{"formula": "Ta2PtAl", "sg": "Immm", "xc": "r2SCAN", "Al quadrupolar coupling constant C_Q (absolute value) [MHz]": 6.97, "highest-frequency Al NQR line [MHz]": 2.08}
{"formula": "Ba2Pb", "sg": "Pnma, no. 62", "xc": "r²SCAN shifted to the HSE06 gap + spin-orbit coupling", "refractive index along the a axis at 589 nm": 3.06, "n (E ∥ b, λ = 589 nm)": 3.34, "index of refraction along c at a wavelength of 589 nm": 3.24}